| compound | space group | theory | remark | result |
|---|---|---|---|---|
| LiMnRe3O12 | P1 | r2SCAN+U | - | magnetic moment 0.00 μB per formula unit |
| Cd4SiSe6 | Cc | r2SCAN+rVV10 | - | net moment per formula unit 0.00 μB |
| Ba4PbBi3O12 | P2/m | r²SCAN | - | total magnetic moment 0.00 μB per formula unit |
| WVS4 | P-6m2 | PBE+D3(BJ) | another spin order may be lower | net moment m per formula unit 0.76 μ_B |
| rhombohedral La3 Pt2 | R-3 | r²SCAN | - | net moment per formula unit 0.00 μB |
| B2 FeCo | Pm-3m | vdW-DF-cx | - | total magnetic moment per formula unit 4.48 μB |
| orthorhombic Gd1 Ge1 Ir1 | Pnma | r²SCAN | - | magnetic moment 0.00 μB/formula unit |
| trigonal Mg2 P2 Zn1 | P3m1 | r²SCAN | - | net moment per formula unit 0.00 μB |
| β-nickelous hydroxide | - | r2SCAN+U+rVV10 | - | net moment m per formula unit 0.00 μ_B |
| rhombohedral Ba1 In7 Sc6 Te14 | R-3 | r2SCAN+rVV10 | - | magnetic moment per formula unit 0.00 μB |
| tetragonal Co8 Si1 | I4/mmm | r²SCAN | - | total magnetic moment per formula unit 13.85 μB |
| orthorhombic B4 Pu1 Ru1 | Cmmm | HSE06 | not the ground state | total magnetic moment 5.02 μB/formula unit |
| tetragonal Mg2 Sc2 Ti1 | I4/mmm | r²SCAN | - | total spin moment 0.00 μB/formula unit |
| rhombohedral Nb2 Pt3 Sn3 | R3m | r²SCAN | - | magnetic moment per formula unit 0.00 μB |
| CaMnN2 | R-3m | r2SCAN+rVV10 | - | total spin moment 0.00 μB/formula unit |
| tetragonal Cu1 O6 Pt1 Ta1 | P42nm | r2SCAN+U | - | magnetic moment 2.00 μB/formula unit |
| LaY5Te4 | R-3m | r2SCAN+rVV10 | the magnetic order is undecided | magnetic moment 0.00 μB per formula unit |
| cubic perovskite CsEuF3 | - | r²SCAN | - | magnetic moment 7.0 μB per formula unit |
| tetragonal Co2 Fe5 Ni1 | I4/mmm | r²SCAN | - | total magnetic moment 18.88 μB/formula unit |
| rhombohedral As1 Hg1 Sb1 | R3m | rev-vdW-DF2 | - | net moment m per formula unit 0.00 μ_B |
| FeClF2 | Cc | r2SCAN+U | - | magnetic moment 0.00 μB/formula unit |
| Cs16SeF15 | Fm-3m | r²SCAN | the magnetic order is undecided | total magnetic moment per formula unit 1.00 μB |
| orthorhombic rubidium cyanate | Pbcm | r2SCAN+rVV10 | - | net moment per formula unit 0.00 μB |
| monoclinic O5 Se1 Ti1 | P21/c | r2SCAN+rVV10 | - | total spin moment per formula unit 0.00 μB |
| orthorhombic Fe5 Mn1 Pt6 | Immm | r²SCAN | not the ground state | magnetic moment per formula unit 22.54 μB |
| Gd2O3 | Ia-3 | r²SCAN | - | net moment per formula unit 0.00 μB |
| Mg6SeS5 | C2/m | r²SCAN | - | total spin moment 0.00 μB/formula unit |
| VCr2Sn | Fm-3m | r²SCAN | doubtful; another spin order may be lower | total magnetic moment 2.99 μB per formula unit |
| Pd3Co4Ni | Pm | SOGGA | another spin order may be lower | magnetic moment 8.75 μB/formula unit |
| rhombohedral Co1 O4 Sn1 | R-3m | r2SCAN+U+rVV10 | the magnetic order is undecided | total magnetic moment 1.00 μB/formula unit |
| cubic B2 In1 Nd1 Rh6 | Fm-3m | r²SCAN | 4f moments left out; the magnetic order is undecided | magnetic moment per formula unit 1.08 μB |
| tetragonal Cu1 K2 Li1 S2 | P-4m2 | r²SCAN | - | magnetic moment 0.00 μB/formula unit |